First-principles data

Task: estimate the DFT-PBEsol result for strontium hafnium bromide (SrHfBr₂) (space group P3̄m1, trigonal).
Answer: cell volume (4 atoms) 94.29 Å³ and volume per atom 23.57 Å³